Calculated properties

PBEsol run on CrRu2Ga2 (space group I4/mmm) finished: volume = 13 Å3/atom
r²SCAN+U run on Ni3Pa2O8 (space group C2/m) finished: volume = 12 Å3/atom